DFT results

* ScTe [P63/mmc], diffusion of interstitial Sc, path: the easiest that leads in all three directions: r2SCAN on a learned potential's paths migration barrier in all three directions 2.28 eV